Task: estimate the r2SCAN meta-GGA result for Ga2 Ge1 N4 Zn1 in I-42m (remark: signs depend on the cell's orientation).
Answer: r63 Pockels coefficient 0.12 pm/V and r41 Pockels coefficient 0.12 pm/V

Task: estimate the r2SCAN meta-GGA result for Mg4 Y1 in I4/m.
Answer: average net Bader charge per Y atom 0.88 e and average net Bader charge per Mg atom -0.22 e

Task: estimate the r2SCAN meta-GGA result for Mg14ZnVO16 in P4/mmm.
Answer: magnetic transition temperature (MFA) 202 K, θ_CW -199 K, spin wave (SW) bandwidth W_SW 36 meV and spin-wave velocity v_sw (maximum) 23 km/s

Q: What does r2SCAN+rVV10 give for Ba2 Ga1 Rh1 in R3m?
A: The E_exf per unit area is 35.8 meV/Å², the exfoliation energy E_exf is 149 meV atom⁻¹, the N(E_F) of the monolayer is 1.01 per eV per atom, the single-layer work function Φ is 2.67 eV and the layer thickness z_max − z_min from atomic coordinates is 4.20 Å.

Task: estimate the r2SCAN meta-GGA result for yttrium disulfide in C2/m (at 600 K).
Answer: lattice thermal conductivity 3.9 W/mK, k_L (no isotope scattering) 3.9 W/mK, lattice thermal conductivity including grain-boundary scattering (100 nm grains) 3.0 W/mK, phonon thermal diffusivity 2.2 mm²/s, C_V 1.76 MJ/(m³ K) and heat-capacity-weighted anharmonic linewidth-to-frequency ratio in percent 3.1

Task: estimate the r2SCAN+U and HSE06 result for Co1 Li8 O6 in P6_3cm.
Answer: frequency of the highest polar LO mode 762 cm^-1

Q: What does r2SCAN meta-GGA give for Ag1 Ti1 Zn2 in P4/mmm?
A: The elastic tensor component C11 is 184 GPa, the elastic tensor component C12 is 59.3 GPa, the elastic tensor component C13 is 94.7 GPa, the elastic tensor component C33 is 140 GPa, the elastic tensor component C44 is 77.5 GPa and the elastic tensor component C66 is 30.7 GPa.

Task: estimate the r2SCAN+rVV10 and r2SCAN result for Al2 Si1 Te1 in I-42d (remark: signs depend on the cell's orientation).
Answer: piezoelectric stress coefficient e14 0.16 C/m2 and piezoelectric stress coefficient e36 0.17 C/m2

Task: estimate the r2SCAN + SOC result for hole transport in beta-gold monoselenide (remark: The undoped crystal's own electrons and holes change the coefficient by 10 μV/K or more up to 10²⁰ per cm³ at 300 K, up to 10²⁰ at 600 K and up to 10²⁰ at 900 K, and the second set's often at heavier doping and lower temperature too. Those values, of which some even have their sign reversed, hang on the overlap, and on giving electrons and holes the same relaxation time. r2SCAN can close a real gap. HSE06 gives these bands a gap of 0.15 eV).
Answer: highest power factor normalised by the relaxation time at 900 K with a Seebeck coefficient of magnitude no less than 100 microvolts per K 38 ×10¹⁰ W/(m K² s)

Task: estimate the r2SCAN meta-GGA result for Er3NiGaS7 in P63 (remark: without LO-TO splitting).
Answer: highest-frequency Γ mode without LO–TO splitting 397 cm^-1

Task: estimate the r2SCAN meta-GGA result for Na2 Sr2 Zn1 in I4/mmm.
Answer: 3d orbital population per Zn atom (occupied states) 10 and band center ε_3d − E_F of occupied Zn states -7.13 eV

Task: estimate the r2SCAN and r2SCAN+rVV10 result for As4 Ba3 In2 in C2/c.
Answer: ε(0) 18.7

Q: What does a dielectric-dependent hybrid + SOC give for BaSn0.25Ti0.75O3/Ba0.5Sr0.5TiO3 on BaSn0.25Ti0.75O3(001)?
A: The ΔE_v (first layer relative to the second layer) is -0.312 eV, the computed band gap of the first layer is 3.47 eV and the computed band gap of the second layer is 3.17 eV.

Q: What does HSE12+SOC give for S1 Zr2 in P-3m1?
A: The computed electronic band gap is 0.00 eV.

Task: estimate the r2SCAN+U result for MnTiIrO6 in P312.
Answer: computed electronic band gap 0.00 eV

Task: estimate the r2SCAN+rVV10 result for P-6m2 WN(10-12) on P42/nmc ZrO2(001).
Answer: shortest nearest-neighbour distance across the interface 1.87 Å

Task: estimate the r2SCAN meta-GGA result for interstitial N in amorphous La2Hf2O7 (mean over sites) (remark: the same calculation in HSE06 failed its lab check; a learned potential made the glass).
Answer: (0/3−) thermodynamic transition level above the valence band edge 1.91 eV

Task: estimate the r2SCAN+rVV10 result for C20H24CuN2O4 in P-1.
Answer: 300 K effective density of valence-band states N_V 4.8e+20 cm⁻³, energy separation to the next valence band of the same spin 1.12 eV and magnitude of the VBM offset between spin channels 0.92 eV

Q: What does HSE06 + SOC give for free carriers (electrons) in tetragonal hafnium oxide?
A: The peak thermoelectric power factor per relaxation time at 300 K is 7.2 ×10¹⁰ W/(m K² s), the peak thermoelectric power factor per relaxation time at 600 K is 24 ×10¹⁰ W/(m K² s) and the peak thermoelectric power factor per relaxation time at 900 K is 50 ×10¹⁰ W/(m K² s).

Task: estimate the r2SCAN meta-GGA result for Pd2ZrSn in P63/mmc.
Answer: enthalpy of formation -0.72 eV atom⁻¹

Task: estimate the r2SCAN meta-GGA result for Am1 F8 Na3 in I4/mmm.
Answer: elastic tensor component C11 102 GPa, elastic tensor component C12 24.3 GPa, elastic tensor component C13 24.4 GPa, elastic tensor component C33 104 GPa, elastic tensor component C44 16.4 GPa and elastic tensor component C66 19.0 GPa

Task: estimate the r2SCANh result for Ag2 Au1 Na3 S3 in Fddd.
Answer: computed direct band gap 3.09 eV, computed E_gap with SO coupling 3.01 eV, density ρ 4.63 g/cm^3 and formation energy ΔE_cp relative to the most competing phases 0 meV atom⁻¹

Task: estimate the r2SCAN meta-GGA result for La8IrIn2 in C2/m.
Answer: product of resistivity and electron mean free path along the least favourable axis 36.3 ×10⁻¹⁶ Ω m²

Q: What does DFT (PBEsol) give for Ca1 N1 Pt1 in P4_2/mmc?
A: The incompressibility is 118 GPa.